Calculated properties

In4GaSb5 [I-4] was studied in PBEsol, where its unit cell volume equals 666.9 Å³, its number of formula units Z equals 2 and its volume per atom equals 33.35 Å³.
Within r2SCAN, MgZrRh [P4/nmm] is found to have a unit cell volume (6 atoms) of 109.2 Å³.
BaSnO3 [R-3m] was studied in r2SCAN, where its unit cell volume (hexagonal axes, 45 atoms) equals 694.4 Å³.
Within PBEsol, Mn3Ge [Pm-3m] is found to have a unit cell volume (Z = 1) of 46.37 Å³ and a volume per atom of 11.59 Å³.
Within HSE06, ScNi2Pt2Au [Imm2] is found to have a unit cell volume (12 atoms) of 179.1 Å³.
Rb5H4Cl [Immm] was studied in r2SCAN, where its unit cell volume equals 590.5 Å³ and its number of atoms in the cell equals 20.
Cs4Au2SbP [Amm2] was studied in PBEsol, where its unit cell volume equals 591.5 Å³, its number of atoms in the cell equals 16 and its volume per atom equals 36.97 Å³.
Within PBEsol, AgPbSn [Fmmm] is found to have a unit cell volume (24 atoms) of 576.2 Å³.
Within PBEsol, Mg2HgZnS4 [Cm] is found to have a unit cell volume (16 atoms) of 357.2 Å³ and a volume per atom of 22.33 Å³.
GeAsTe2 [P4/mmm] was studied in r²SCAN+rVV10, where its unit cell volume equals 102.4 Å³ and its number of atoms in the cell equals 4.
Within r²SCAN+rVV10, RbScO2 [R-3m] is found to have a unit cell volume (hexagonal axes, 12 atoms) of 173.8 Å³.
Within HSE06, Pd7Pb [Fm-3m] is found to have a unit cell volume of 506.4 Å³, a number of atoms in the cell of 32 and a volume per atom of 15.83 Å³.
AgHg2GaS4 [I-42m] was studied in HSE06, where its unit cell volume (Z = 2) equals 381.0 Å³.
Within LDA, Zn2SeTe [P4/mmm] is found to have a unit cell volume of 79.13 Å³ and a number of atoms in the cell of 4.
TiO2(B) was studied in MACE-MPA-0+D3(BJ) (machine-learned potential), where its unit cell volume equals 290.3 Å³, its number of formula units Z equals 8 and its volume per atom equals 12.10 Å³.
Within r2SCAN, Gd3NiRh2Sn3 [P-62m] is found to have a unit cell volume (Z = 1) of 187.6 Å³ and a volume per atom of 20.84 Å³.
Within PBEsol, Rb2CO3 [P6_3/mcm] is found to have a unit cell volume (12 atoms) of 203.4 Å³.
CuAsS [P-3m1] was studied in MS0, where its unit cell volume equals 115.0 Å³ and its number of atoms in the cell equals 6.
Within PBE, Zr4Ru5Rh2As6 [I4/mmm] is found to have a unit cell volume (34 atoms) of 547.7 Å³ and a volume per atom of 16.11 Å³.
AgCu23Ta8Se32 [P-42m] was studied in r²SCANh, where its unit cell volume (64 atoms) equals 1490 Å³.
Within PET-OMat-S (machine-learned potential), ZrPt2 [I4/mmm] is found to have a unit cell volume (Z = 2) of 106.2 Å³ and a volume per atom of 17.71 Å³.
C12H15ClN2O5 [P-1] was studied in r²SCAN+rVV10, where its unit cell volume equals 649.6 Å³, its number of formula units Z equals 2 and its volume per atom equals 9.280 Å³.
Within WC, AuSb [Cmcm] (remark: doubtful: it relaxed to a cell whose proportions differ from the given one's by over 8%) is found to have a unit cell volume (Z = 4) of 188.2 Å³.
Within PBE, Ti13Sb3 [Fm-3] is found to have a unit cell volume of 1142 Å³ and a number of formula units Z of 4.
Within r²SCAN+U, CuSbO3F [P-1] is found to have a unit cell volume (Z = 2) of 144.8 Å³ and a volume per atom of 12.07 Å³.
Ti8Mo2Ir [C2/m] was studied in r2SCAN, where its unit cell volume (22 atoms) equals 355.1 Å³.
MgZnS2 [P-4m2] was studied in r²SCAN+rVV10, where its unit cell volume equals 83.44 Å³ and its number of atoms in the cell equals 4.
Within r2SCAN, Ag4Cu [R-3m] is found to have a unit cell volume (hexagonal axes, Z = 3) of 243.2 Å³ and a volume per atom of 16.21 Å³.
Within LDA, MgTe [Fm-3m] is found to have a unit cell volume of 199.2 Å³ and a number of atoms in the cell of 8.
Within r²SCAN+rVV10, C9H7FeO4 [P-1] is found to have a unit cell volume (42 atoms) of 407.8 Å³.
Within PBE+D3(BJ), MoVS2Se2 [P-6m2] is found to have a unit cell volume (Z = 1) of 109.1 Å³.
α-GeSe [Pnma] was studied in rev-vdW-DF2, where its unit cell volume equals 187.6 Å³ and its number of atoms in the cell equals 8.